At the r2SCAN meta-GGA level, monoclinic MgRh<sub>6</sub>B<sub>5</sub> (C2/m) shows an optical dielectric constant (real part, 633 nm) of 6.8 and an imaginary part of the dielectric constant at a wavelength of 633 nm of 18.

At the r2SCAN meta-GGA level, orthorhombic TiRh<sub>6</sub>Al<sub>5</sub> (Cmmm) shows a principal EFG component V<sub>zz</sub> at the Ti site of 0.27 ×10²¹ V/m², a (V<sub>xx</sub> − V<sub>yy</sub>)/V<sub>zz</sub> at the Ti site of 0.67, a Ti quadrupolar coupling magnitude of 1.64 MHz and a highest Ti NQR frequency of 0.334 MHz.

According to r²SCAN with HSE06 band edges, the point defect P<sub>i</sub> in monoclinic Sr<sub>3</sub>Ga<sub>2</sub>P<sub>4</sub> (C2/c) has a (0/+) CTL above the VBM of 0.49 eV, a (0/+) CTL below the CBM of 1.28 eV, a (−/0) CTL above the VBM of 0.75 eV and a (−/0) CTL below the CBM of 1.03 eV.

At the r2SCAN meta-GGA level, trigonal Rb<sub>3</sub>NaZn<sub>2</sub>H<sub>8</sub> (P-3m1) shows a distance between the nearest zinc and hydrogen atoms of 1.61 Å, a distance between the nearest sodium and hydrogen atoms of 2.33 Å and a distance between the nearest rubidium and hydrogen atoms of 2.78 Å.

At the r2SCAN meta-GGA level, CaTiNbIr2 (I-4m2) shows a Fermi-level density of states of 0.57 per eV per atom.

At the r2SCAN meta-GGA level, tetragonal MgAg<sub>2</sub>Au (I-4m2) shows a position of the reflectivity dip of 480 nm and a reflectance at the dip minimum of 58 %.

According to r2SCAN meta-GGA, Ta4CuP (P4/mcc) has an unscreened free-carrier plasma energy ħω_p of 3.58 eV, a minimum Drude plasma frequency over polarization directions of 3.38 eV, an energy of the lowest-lying plasmon of 20.70 eV, an absorptance averaged over the solar spectrum in the opaque limit of 42 %, a daylight transmittance of a 10 nm film of 15 % and a bandwidth of hyperbolic dispersion of 0.00 eV.

According to r²SCAN+U, Mg7FeSi4O16 (P-1) has an onset of opposite-spin states below the top of the valence band of 0.84 eV and a CBM offset between the two spin channels of 0.25 eV.

At the r²SCAN+rVV10 level, a tetragonal MgF<sub>2</sub>(110)/cubic InP(110) junction shows an ideal work of separation of 0.313 J/m2, a smallest cross-interface atomic separation of 2.37 Å and a potential step due to the interface dipole of -0.00102 eV.

At the ensemble Monte Carlo (on r²SCAN's valleys corrected by HSE06) level, MgGeP2 (I-42d) shows a drop in electron drift velocity from its peak to its value at twice the peak field of 15 %, a maximum of the electron velocity–field curve of 0.86 10⁷ cm/s, an applied field needed to bring electrons to 90% of their highest drift velocity of 65 kV/cm, a MC-simulated electron mobility μ<sub>n</sub> along the applied field of 240 cm²/(V s), an average electron energy at 100 kV/cm of 0.126 eV and an average electron transit velocity for the first 50 nm traveled in a 100 kV/cm field of 0.90 10⁷ cm/s.

At the PET-OMat-S+D3(BJ) (machine-learned potential) level, monoclinic La<sub>4</sub>N<sub>2</sub>O<sub>3</sub> (C2/m) shows a wavenumber of the lowest-lying optical phonon at the Brillouin zone centre (negative if imaginary) of 65.62 cm-1, a direction-averaged lattice contribution to the thermal conductivity at 300 K of 2.665 W/m·K and a κ<sub>l</sub>,avg (300 K, no isotope scattering) of 2.666 W/m·K.

According to r2SCAN meta-GGA, osmium-189 Mössbauer spectra of rhombohedral CaOsF<sub>6</sub> (R-3) has an Os isomer shift relative to a ¹⁸⁹Ir source of 1.60 mm/s.